Formula; Space group; Functional; Result
NbV4Cr5; No. 123; r2SCAN meta-GGA; "energy above hull (E_hull) 84 meV atom⁻¹; energy of cohesion 4.19 eV atom⁻¹; DOS at the Fermi level 0.97 per eV per atom; γ_band 22.9 mJ/(mol K²); mass density 6.95 g/cc"
SrCuSn2; Cmcm; r2SCAN meta-GGA; "energy above hull (E_hull) 0.0 meV atom⁻¹; energy of cohesion 3.52 eV atom⁻¹; DOS at the Fermi level 0.33 per eV per atom; γ_band 3.12 mJ/(mol K²); mass density 6.33 g/cc; ΔH_f (incl. SOC) -0.467 eV atom⁻¹"
MnPd5Si; No. 123; r2SCAN meta-GGA; "energy above hull (E_hull) 3 meV atom⁻¹; energy of cohesion 4.60 eV atom⁻¹; DOS at the Fermi level 0.25 per eV per atom; γ_band 4.13 mJ/(mol K²); mass density 9.71 g/cc"
La10C4I15; No. 2; r2SCAN+rVV10; "energy above hull (E_hull) 0.0 meV atom⁻¹; energy of cohesion 4.76 eV atom⁻¹; DOS at the Fermi level 0.19 per eV per atom; γ_band 12.8 mJ/(mol K²); mass density 5.38 g/cc; ΔH_f (incl. SOC) -1.473 eV atom⁻¹"
CaLaPd2; P4/mmm; r2SCAN meta-GGA; "energy above hull (E_hull) 47 meV atom⁻¹; energy of cohesion 4.29 eV atom⁻¹; DOS at the Fermi level 0.43 per eV per atom; γ_band 4.08 mJ/(mol K²); mass density 6.99 g/cc"
Sc4MgRh2; R-3m; r2SCAN meta-GGA; "energy above hull (E_hull) 75 meV atom⁻¹; energy of cohesion 4.66 eV atom⁻¹; DOS at the Fermi level 0.76 per eV per atom; γ_band 12.60 mJ/(mol K²); mass density 4.87 g/cc"
BaMnAm2S5; No. 140; r2SCAN meta-GGA; "energy above hull (E_hull) 26 meV atom⁻¹; energy of cohesion 4.63 eV atom⁻¹; DOS at the Fermi level 0.81 per eV per atom; γ_band 17.28 mJ/(mol K²); mass density 6.63 g/cc; ΔH_f (incl. SOC) -1.926 eV atom⁻¹"
YAuZnGa2; I-4m2; r2SCAN meta-GGA; "energy above hull (E_hull) 5 meV atom⁻¹; energy of cohesion 3.54 eV atom⁻¹; DOS at the Fermi level 0.33 per eV per atom; γ_band 3.85 mJ/(mol K²); mass density 8.73 g/cc; ΔH_f (incl. SOC) -0.615 eV atom⁻¹"
Zr3CS3; No. 11; r2SCAN meta-GGA; "energy above hull (E_hull) 13 meV atom⁻¹; energy of cohesion 6.44 eV atom⁻¹; DOS at the Fermi level 0.22 per eV per atom; γ_band 3.64 mJ/(mol K²); mass density 4.94 g/cc"
La2CoZnIn; No. 123; r2SCAN meta-GGA; "energy above hull (E_hull) 147 meV atom⁻¹; energy of cohesion 3.55 eV atom⁻¹; DOS at the Fermi level 0.66 per eV per atom; γ_band 7.75 mJ/(mol K²); mass density 6.71 g/cc"
Ca3Si4; No. 71; r2SCAN meta-GGA; "energy above hull (E_hull) 26 meV atom⁻¹; energy of cohesion 4.07 eV atom⁻¹; DOS at the Fermi level 0.47 per eV per atom; γ_band 7.70 mJ/(mol K²); mass density 2.47 g/cc"
HfNi9Zn2; P4/mmm; r2SCAN meta-GGA; "energy above hull (E_hull) 22 meV atom⁻¹; energy of cohesion 4.49 eV atom⁻¹; DOS at the Fermi level 0.60 per eV per atom; γ_band 16.9 mJ/(mol K²); mass density 10.03 g/cc; ΔH_f (incl. SOC) -0.231 eV atom⁻¹"